Calculated properties

amorphous C-Si-N (9 at.% Si and 6 at.% N, balance C, 3.176 g/cc) by r²SCAN+rVV10 (remark: a learned potential made the glass; the glass is under strong stress) → calculated pressure 12.2 GPa
amorphous Si-C (27 at.% C, balance Si, 2.223 g/cc) by r²SCAN+rVV10 (remark: a learned potential made the glass) → calculated pressure -6.5 GPa
amorphous Si-N-C (25 at.% N and 23 at.% C, balance Si, 2.590 g/cc) by r²SCAN+rVV10 (remark: a learned potential made the glass) → calculated pressure -9.3 GPa
amorphous C (3.4 g/cc) by r²SCAN+rVV10 (remark: a learned potential made the glass; the glass is under strong stress) → calculated pressure 13.0 GPa
amorphous Si<sub>0.44</sub>C<sub>0.19</sub>O<sub>0.07</sub>H<sub>0.3</sub> (2.209 g/cc) by r²SCAN+rVV10 (remark: a learned potential made the glass) → calculated pressure 0.4 GPa
amorphous Si48C24B17N11 at 2.307 g/cm³ by r²SCAN+rVV10 (remark: a learned potential made the glass) → calculated pressure -5.5 GPa